Compound & Symmetry & Functional & Result \\
\hline
Ti$_2$RuAl$_2$ intermetallic & #160 & SevenNet-0 (machine-learned potential) & unit-cell volume (hexagonal axes) 238.9 Å³; number of formula units Z 3 \\
cadmium hafnium nitride CdHfN$_2$ & #166 & r2SCANh & unit-cell volume (hexagonal axes, Z = 3) 151.3 Å³ \\
RbCd$_2$MnO$_4$(OH)$_4$ & #2 & r2SCAN & unit-cell volume (32 atoms) 415.7 Å³ \\
VOs intermetallic & #221 & HSE06 & unit-cell volume (Z = 1) 26.71 Å³ \\
rutile germanium dioxide & - & PET-OMat-S (machine-learned potential) & unit-cell volume 58.55 Å³; number of formula units Z 2 \\
Hg$_5$Se$_4$Te & #119 & r2SCAN+rVV10 & unit-cell volume 606.8 Å³; number of atoms in the cell 20; volume per atom 30.34 Å³ \\
strontium silver antimonide Sr$_2$Ag$_3$Sb & #187 & r2SCAN & unit-cell volume 166.4 Å³; number of formula units Z 1; volume per atom 27.74 Å³ \\
hexagonal NiSe & P63/mmc & PBEsol & unit-cell volume 58.84 Å³; number of formula units Z 2; volume per atom 14.71 Å³ \\
LuInSn intermetallic & #74 & PBE & unit-cell volume (Z = 4) 313.8 Å³ \\
GeHfO4 & P63mc & revPBE & unit-cell volume (12 atoms) 316.6 Å³ \\
In$_3$AsSe$_3$ & #8 & r2SCAN+rVV10 & unit-cell volume (14 atoms) 398.6 Å³ \\
magnesium tantalum nitride Mg$_5$Ta$_3$N$_8$ & #166 & r2SCAN & unit-cell volume (hexagonal axes, 48 atoms) 497.3 Å³ \\
C$_{21}$H$_{18}$O & #2 & r2SCAN+rVV10 & unit-cell volume 725.6 Å³; number of formula units Z 2; volume per atom 9.070 Å³ \\
CdZnGe2O6 & R3 & PBEsol & unit-cell volume (hexagonal axes) 320.3 Å³; number of formula units Z 3 \\
AgAsSe$_2$ & #166 & r2SCAN+D3 & unit-cell volume (hexagonal axes) 252.1 Å³; number of formula units Z 3 \\
K$_2$OsNCl$_5$ & #107 & PBE & unit-cell volume (Z = 2) 488.9 Å³ \\
Gd$_5$As$_2$O$_{10}$I & #12 & r2SCAN & unit-cell volume 558.4 Å³; number of formula units Z 2 \\
thallium lead indium telluride Tl$_8$PbInTe$_6$ & #87 & r2SCAN+rVV10 & unit-cell volume (Z = 2) 1016 Å³ \\
copper tin sulfide Cu$_4$SnS$_4$ & #14 & r2SCAN & unit-cell volume (Z = 8) 1337 Å³ \\
B$_6$Sb & #166 & PBE & unit-cell volume (hexagonal axes, Z = 6) 436.4 Å³ \\
RbPaF6 & Cmme & r2SCAN+rVV10 & unit-cell volume 558.7 Å³; number of atoms in the cell 32 \\
Mg$_5$Zn$_2$Ga$_5$ intermetallic & #12 & r2SCAN & unit-cell volume (24 atoms) 441.4 Å³ \\
HoNiGe & Pnma & r2SCAN & unit-cell volume (12 atoms) 207.2 Å³ \\
TiW$_5$ intermetallic & #164 & SevenNet-l3i5 (machine-learned potential) & unit-cell volume 96.88 Å³; number of atoms in the cell 6; volume per atom 16.15 Å³ \\